* CdSnCl6 (space group P312): DFT-r2SCAN lowest optical phonon at the zone centre (negative if imaginary) 58.71 cm⁻¹
* BaPtSi (space group P213), (210) surface plane: DFT-PBEsol surface energy 1.04 J/m²
* Cr3Se2S2 (space group C2/m): DFT-r2SCAN net moment 1.43 μB per atom
* Ba7Ir6O19 (space group C2/m), neutral Ir vacancy, site 4i at 0.32 0 0.23, Ir-rich: DFT-r2SCAN defect formation energy 0.58 eV
* Sc4ZnGa3 (space group Pmm2): DFT-r2SCAN electrons per atom (filled shells, Ga 4p) 2.7, band centre from the Fermi level (filled shells, Ga 4p) -2.39 eV
* GdCoGe3 (space group I4mm): DFT-HSE06 energy of formation -0.43 eV per atom
* Na4Ag2BiP (space group Amm2): DFT-r2SCAN r2SCAN gap without the coupling 0.90 eV
* Na5AmO6 (space group C2/m): DFT-r2SCAN shear modulus 40.4 GPa, Young's modulus 99.2 GPa, Poisson ratio 0.23, density 4.98 g/cm³, hydrostatic bulk modulus 60.3 GPa, universal anisotropy index 0.22
* NbO-type WN: DFT-r2SCAN mean on site force constant (W) 271 N/m, mean on site force constant (N) 296 N/m
* Li4CrVO6 (space group C2): r²SCAN+U mean electron mass 9.70 electron masses
* RbFeF4 (space group Pmmn): DFT-HSE06 sizes of the largest moments within atomic spheres (Fe) 4.06 μB, sizes of the largest moments within atomic spheres (F) 0.12 μB
* SrTiH5 (space group Pnma): DFT-r2SCAN elastic constant (C44) 35.1 GPa, elastic constant (C55) 31.7 GPa, elastic constant (C66) 26.9 GPa
* BaYb2Se4 (space group Pnma): r²SCAN+rVV10 band centre from the Fermi level (filled shells, Se 4p) -1.69 eV
* Lu2O3 (space group R-3c), temperature: 300: Boltzmann equation in PET-MAD, on a structure that the potential relaxed and DFT didn't mean lattice thermal conductivity at 300 K by the Boltzmann equation in a learned potential 14.48 W/(m K), lattice thermal conductivity in its best direction at 300 K by the Boltzmann equation in a learned potential 15.08 W/(m K), lattice thermal conductivity in its worst direction at 300 K by the Boltzmann equation in a learned potential 14.18 W/(m K), ratio of the best direction's lattice thermal conductivity to the worst's at 300 K by the Boltzmann equation in a learned potential 1.06, mean lattice thermal conductivity with one isotope of each element at 300 K by the Boltzmann equation in a learned potential 14.48 W/(m K), mean width of the phonons, as a share of their frequency, at 300 K by the Boltzmann equation in a learned potential 1.79 % [experimental value: Lu2O3 (Ia-3): thermal conductivity 12.6 W/(m K) (single crystal, undoped)]
* BaAgCoF6 (space group P1): r²SCAN+U shifted to the HSE06 gap refractive index at long wavelengths 1.66, electronic permittivity 2.76, refractive index at 589 nm 1.69, birefringence at long wavelengths 0.068, birefringence at 589 nm 0.080, Abbe number 28
* Ta12O29 (space group C2/m): DFT-r2SCAN plasma frequency 1.31 eV, rms Fermi velocity 1.98 ×10⁵ m/s, resistivity times mean free path 65.1 ×10⁻¹⁶ Ω m², lowest plasma frequency 0.75 eV, highest plasma frequency 1.85 eV, resistivity times mean free path along best axis 39.8 ×10⁻¹⁶ Ω m²
* Ti4CuAlC2 (space group P-6m2): DFT-r2SCAN colour CIELAB (L*) 72, colour CIELAB (a*) -2, colour CIELAB (b*) -1, colour CIELAB (C*) 2
* RuAl2 (space group Fddd), Mg substituting for Al, 1 in 16: rev-vdW-DF2 (remark: doubtful: it includes the strain energy of another functional's geometry) substitution energy 1.43 eV
* baddeleyite-type TiO2 (space group P21/c), hydrogen interstitial, in the growth environment that most promotes this defect: r²SCAN with HSE06 band edges (remark: further charges may be stable) formation energy with Fermi level at valence band top (charge +1) -1.62 eV, formation energy with Fermi level at valence band top (charge 0) 1.82 eV, formation energy with Fermi level at valence band top (charge -1) 5.76 eV
* VW4Mo4 (space group Fmmm), (131) surface plane: DFT-r2SCAN surface energy 3.55 J/m²
* Sc4MgNi (space group F-43m): DFT-r2SCAN bulk modulus 66 GPa
* K3LiP2O7 (space group C2221), electrons: r²SCAN + SOC highest power factor over relaxation time (300 K) 3.0 ×10¹⁰ W/(m K² s), highest power factor over relaxation time (600 K) 8.6 ×10¹⁰ W/(m K² s), highest power factor over relaxation time (900 K) 16 ×10¹⁰ W/(m K² s)
* SrCdH4F8 (space group F222): DFT-HSE06 calculated band gap 7.94 eV
* K2Zn(CN)4 (space group Fd-3m): B3LYP isotropic shear modulus 5.11 GPa, isotropic Young's modulus 13.9 GPa, isotropic Poisson's ratio 0.360, elastic constant C11 25.1 GPa, elastic constant C12 12.3 GPa, elastic constant C13 12.3 GPa
* CaHgO2 (space group P63/mmc): DFT (LDA) lowest optical phonon at the zone centre (negative if imaginary) -25.12 cm⁻¹
* CaLaSe2 (space group P4/mmm), ε_biax = +0.75% in the (001) plane: DFT-HSE06 density of states within about 0.2 eV of the Fermi level 0.260 states/eV per atom, mean Fermi velocity 8.741 10⁵ m/s, energy relative to the unstrained cell 1.577 meV/atom, mean in-plane stress, positive in tension 1.210 GPa
* Ba2RhPtN (space group P4/mmm): r²SCAN+rVV10 states at the Fermi level per eV per atom of its element (Ba 5d) 0.051, states at the Fermi level per eV per atom of its element (Rh 4d) 0.11, states at the Fermi level per eV per atom of its element (Pt 5d) 0.038, states at the Fermi level per eV per atom of its element (N 2p) 0.064
* HgZnCoF6 (space group P-31c): r²SCAN+U net moment 0.00 μB per atom
* ZrMoN2 (space group Pnma), (101) surface, ending in Zr over N: DFT-r2SCAN outer atoms move out from slab middle (Zr) -0.30 Å
* HfGeAs (space group P4/nmm): DFT-r2SCAN states at the Fermi level 0.31 per eV per atom
* V3MoS8 (space group Cm), 600 K: r²SCAN+rVV10 frequency below which heat is carried in 100 nm grains (50%) 121 cm-1, frequency below which heat is carried in 100 nm grains (90%) 220 cm-1
* Sr3Cu8Sn4 (space group P63mc): DFT-r2SCAN states at the Fermi level 0.36 per eV per atom